formula  space group  case  functional  volume that one added O atom takes up [Å³]  change of the cell's net moment with one O atom added [μB]
PdGe$_{64}$  R-3m  O interstitial defect (O$_{\mathrm{i}}$)  DFT-r2SCAN  8.2  0.00